DFT results

Compound & Symmetry & Functional & Result \\
\hline
KHSe & R3m & PET-OMAD-S (machine-learned potential) & volume of the conventional unit cell (hexagonal axes) 222.0 Å³; number of atoms in the cell 9 \\
CrSi & P2_13 & BEEF-vdW & volume of the conventional unit cell (Z = 4) 96.36 Å³; volume per atom 12.05 Å³ \\
InNiGaF6 & P312 & PET-OMat-S (machine-learned potential) & volume of the conventional unit cell 147.5 Å³; number of atoms in the cell 9 \\
LaSc4Cu5 & P4/mmm & r2SCAN & volume of the conventional unit cell (Z = 1) 181.4 Å³; volume per atom 18.14 Å³ \\
MoPtSe4 & P-6m2 & vdW-DF-cx & volume of the conventional unit cell (6 atoms) 123.3 Å³; volume per atom 20.55 Å³ \\
SrCaPb2TeS3 & Pm & MS-B86bl & volume of the conventional unit cell 235.6 Å³; number of formula units Z 1 \\
CoNi14In7 & C2/m & PBEsol & volume of the conventional unit cell 599.7 Å³; number of formula units Z 2; volume per atom 13.63 Å³ \\
RhAg & Pm-3m & r2SCAN & volume of the conventional unit cell (2 atoms) 31.32 Å³ \\